Simulation summary

r2SCAN gives YbNi4As2 (P42/mnm) a cell volume (Z = 2) of 192.3 Å³.
r2SCAN+rVV10 gives PbGe8C7 (P3m1) (remark: doubtful: the cells may differ in a second way, such as a distortion that only some of them made, so their differences needn't come from the stated change) a cell volume of 231.0 Å³ and a number of atoms in the cell of 16.
MACE-MPA-0 (machine-learned potential) predicts that Hg3ZnSeTe3 (Pm) has a unit cell volume of 269.0 Å³ and a number of formula units Z of 1.
r2SCAN predicts that Mg3Si4(BF4)6F16 (P-3) has a cell volume V (53 atoms) of 706.0 Å³.
r2SCAN+rVV10 gives BaGa2Te4 (P4/nbm) a volume of the unit cell (14 atoms) of 485.7 Å³.
r2SCAN+rVV10 gives CuSi2N3 (Cmc21) a unit cell volume (Z = 4) of 251.0 Å³.
PET-OMat-S (machine-learned potential) predicts that PbHF (F-43m) has a unit cell volume of 206.0 Å³ and a number of atoms in the cell of 12.
PBEsol gives ordered Mg0.5Zn0.5Te (R3m) a cell volume V (hexagonal axes) of 367.1 Å³ and a number of atoms in the cell of 12.
PBE predicts that monoclinic WO3 (P21/c) has a cell volume V (32 atoms) of 439.9 Å³ and a volume per atom of 13.75 Å³.
PBEsol predicts that Sr3Sc2Cu2O5Se2 (I4/mmm) has a conventional cell volume of 436.7 Å³ and a number of formula units Z of 2.
PBE gives B11 ZrAg a volume of the conventional unit cell of 81.16 Å³ and a number of atoms in the cell of 4.
r2SCAN predicts that Th2PaO6 (I4/mmm) has a unit-cell volume of 258.3 Å³, a number of formula units Z of 2 and a volume per atom of 14.35 Å³.
r2SCAN+rVV10 gives EuPb2Bi2 (P-3m1) a conventional cell volume (Z = 1) of 181.8 Å³.
optB88-vdW gives RuNiCu (P3m1) a cell volume V of 37.15 Å³ and a number of formula units Z of 1.
r2SCAN+D3(BJ) gives ordered GaTe0.375Se0.625 (Cm) a cell volume V of 855.7 Å³, a number of atoms in the cell of 32 and a volume per atom of 26.74 Å³.
r2SCAN+rVV10 gives cubic double perovskite Ba2ZnWO6 a unit cell volume of 530.4 Å³ and a number of atoms in the cell of 40.
r2SCAN predicts that Li4Tm3YSe8 (R-3m) has a unit cell volume (hexagonal axes) of 1086 Å³ and a number of formula units Z of 3.
r2SCAN gives LaCoN (Cmcm) a cell volume V (Z = 4) of 207.0 Å³.
r2SCAN+U predicts that YCrO3 (Pnma) has a volume of the unit cell of 219.0 Å³, a number of formula units Z of 4 and a volume per atom of 10.95 Å³.
PBEsol predicts that V2PdAu (P4/mmm) has a volume of the conventional unit cell (Z = 1) of 56.75 Å³ and a volume per atom of 14.19 Å³.
r2SCAN predicts that KIO2F2 (Pca21) has a unit cell volume (24 atoms) of 419.5 Å³.
r2SCAN predicts that BaLaI5 (C2/c) has a unit cell volume (28 atoms) of 1150 Å³ and a volume per atom of 41.07 Å³.
vdW-DF-cx gives IrZn6 (Fm-3m) a cell volume V (Z = 4) of 415.9 Å³ and a volume per atom of 14.85 Å³.
HSE06 gives LaAgMo2O8 (I-4) a unit cell volume of 339.3 Å³ and a number of formula units Z of 2.